First-principles data

amorphous Al0.51Mg0.29Y0.2O0.94N0.28 / r2SCAN+rVV10 (remark: a learned potential made the glass; this method failed its lab check; its conductivities tend to be low) / Allen–Feldman thermal conductivity κAF at T = 600 K 1.34 W/m·K
amorphous In2O3-ZnO (molar ratio 81.8:18.2) / r2SCAN+rVV10 (remark: a learned potential made the glass; this method failed its lab check; its conductivities tend to be low) / Allen–Feldman thermal conductivity κAF at T = 100 K 0.450 W/m·K / Allen–Feldman thermal conductivity κAF at T = 150 K 0.585 W/m·K / Allen–Feldman thermal conductivity κAF at T = 200 K 0.677 W/m·K / Allen–Feldman thermal conductivity κAF at T = 250 K 0.740 W/m·K / Allen–Feldman thermal conductivity κAF at T = 400 K 0.833 W/m·K / Allen–Feldman thermal conductivity κAF at T = 500 K 0.860 W/m·K
amorphous Zr75Al15Ta10 oxide / r2SCAN+rVV10 (remark: a learned potential made the glass; this method failed its lab check; its conductivities tend to be low) / Allen–Feldman thermal conductivity κAF at T = 600 K 1.18 W/m·K
amorphous In2O3-ZnO (molar ratio 73.9:26.1) / r2SCAN+rVV10 (remark: a learned potential made the glass; this method failed its lab check; its conductivities tend to be low) / Allen–Feldman thermal conductivity κAF at T = 100 K 0.449 W/m·K / Allen–Feldman thermal conductivity κAF at T = 150 K 0.583 W/m·K / Allen–Feldman thermal conductivity κAF at T = 200 K 0.675 W/m·K / Allen–Feldman thermal conductivity κAF at T = 250 K 0.738 W/m·K / Allen–Feldman thermal conductivity κAF at T = 400 K 0.831 W/m·K / Allen–Feldman thermal conductivity κAF at T = 500 K 0.858 W/m·K
amorphous Si68Ca32 oxynitride with 58% N / r2SCAN+rVV10 (remark: a learned potential made the glass; this method failed its lab check; its conductivities tend to be low) / Allen–Feldman thermal conductivity κAF at T = 100 K 0.447 W/m·K / Allen–Feldman thermal conductivity κAF at T = 150 K 0.657 W/m·K / Allen–Feldman thermal conductivity κAF at T = 200 K 0.807 W/m·K / Allen–Feldman thermal conductivity κAF at T = 250 K 0.914 W/m·K / Allen–Feldman thermal conductivity κAF at T = 400 K 1.10 W/m·K / Allen–Feldman thermal conductivity κAF at T = 500 K 1.16 W/m·K
amorphous Si94Zr6 oxide / r2SCAN+rVV10 (remark: a learned potential made the glass; this method failed its lab check; its conductivities tend to be low) / Allen–Feldman thermal conductivity κAF at T = 600 K 1.07 W/m·K
amorphous Ge35As17Se48 (at.%) / r2SCAN+rVV10 (remark: a learned potential made the glass; this method failed its lab check; its conductivities tend to be low) / Allen–Feldman thermal conductivity κAF at T = 100 K 0.161 W/m·K / Allen–Feldman thermal conductivity κAF at T = 150 K 0.172 W/m·K / Allen–Feldman thermal conductivity κAF at T = 200 K 0.177 W/m·K / Allen–Feldman thermal conductivity κAF at T = 250 K 0.180 W/m·K / Allen–Feldman thermal conductivity κAF at T = 400 K 0.183 W/m·K / Allen–Feldman thermal conductivity κAF at T = 500 K 0.184 W/m·K
amorphous Ge9Te84S7 / r2SCAN+rVV10 (remark: a learned potential made the glass; this method failed its lab check; its conductivities tend to be low) / Allen–Feldman thermal conductivity κAF at T = 100 K 0.125 W/m·K / Allen–Feldman thermal conductivity κAF at T = 150 K 0.130 W/m·K / Allen–Feldman thermal conductivity κAF at T = 200 K 0.131 W/m·K / Allen–Feldman thermal conductivity κAF at T = 250 K 0.132 W/m·K / Allen–Feldman thermal conductivity κAF at T = 400 K 0.133 W/m·K / Allen–Feldman thermal conductivity κAF at T = 500 K 0.133 W/m·K
amorphous In2O3-SnO2 (molar ratio 48.1:51.9) / r2SCAN+rVV10 (remark: a learned potential made the glass; this method failed its lab check; its conductivities tend to be low) / Allen–Feldman thermal conductivity κAF at T = 600 K 0.881 W/m·K
amorphous Al0.6Si0.4O1.09N0.4 / r2SCAN+rVV10 (remark: a learned potential made the glass; this method failed its lab check; its conductivities tend to be low) / Allen–Feldman thermal conductivity κAF at T = 100 K 0.500 W/m·K / Allen–Feldman thermal conductivity κAF at T = 150 K 0.784 W/m·K / Allen–Feldman thermal conductivity κAF at T = 200 K 1.00 W/m·K / Allen–Feldman thermal conductivity κAF at T = 250 K 1.16 W/m·K / Allen–Feldman thermal conductivity κAF at T = 400 K 1.43 W/m·K / Allen–Feldman thermal conductivity κAF at T = 500 K 1.52 W/m·K
amorphous Hf0.54Al0.46O0.71N0.71 / r2SCAN+rVV10 (remark: a learned potential made the glass; this method failed its lab check; its conductivities tend to be low) / Allen–Feldman thermal conductivity κAF at T = 100 K 0.348 W/m·K / Allen–Feldman thermal conductivity κAF at T = 150 K 0.500 W/m·K / Allen–Feldman thermal conductivity κAF at T = 200 K 0.624 W/m·K / Allen–Feldman thermal conductivity κAF at T = 250 K 0.720 W/m·K / Allen–Feldman thermal conductivity κAF at T = 400 K 0.885 W/m·K / Allen–Feldman thermal conductivity κAF at T = 500 K 0.939 W/m·K
amorphous Ge14As17Te12Se57 (at.%) / r2SCAN+rVV10 (remark: a learned potential made the glass; this method failed its lab check; its conductivities tend to be low) / Allen–Feldman thermal conductivity κAF at T = 600 K 0.142 W/m·K
amorphous B70Si30 oxide / r2SCAN+rVV10 (remark: a learned potential made the glass; this method failed its lab check; its conductivities tend to be low) / Allen–Feldman thermal conductivity κAF at T = 600 K 0.850 W/m·K
amorphous Al2O3–P2O5 (79 mol% Al2O3, 21 mol% P2O5) / r2SCAN+rVV10 (remark: a learned potential made the glass; this method failed its lab check; its conductivities tend to be low) / Allen–Feldman thermal conductivity κAF at T = 100 K 0.474 W/m·K / Allen–Feldman thermal conductivity κAF at T = 150 K 0.714 W/m·K / Allen–Feldman thermal conductivity κAF at T = 200 K 0.895 W/m·K / Allen–Feldman thermal conductivity κAF at T = 250 K 1.03 W/m·K / Allen–Feldman thermal conductivity κAF at T = 400 K 1.25 W/m·K / Allen–Feldman thermal conductivity κAF at T = 500 K 1.33 W/m·K
amorphous Ge25Se38Te37 / r2SCAN+rVV10 (remark: a learned potential made the glass; this method failed its lab check; its conductivities tend to be low) / Allen–Feldman thermal conductivity κAF at T = 600 K 0.123 W/m·K
Al–Mg–O–N glass (43.2 at.% Al, 2.8 at.% Mg, 27 at.% O and 27 at.% N) / r2SCAN+rVV10 (remark: a learned potential made the glass; this method failed its lab check; its conductivities tend to be low) / Allen–Feldman thermal conductivity κAF at T = 100 K 0.565 W/m·K / Allen–Feldman thermal conductivity κAF at T = 150 K 0.912 W/m·K / Allen–Feldman thermal conductivity κAF at T = 200 K 1.17 W/m·K / Allen–Feldman thermal conductivity κAF at T = 250 K 1.37 W/m·K / Allen–Feldman thermal conductivity κAF at T = 400 K 1.69 W/m·K / Allen–Feldman thermal conductivity κAF at T = 500 K 1.79 W/m·K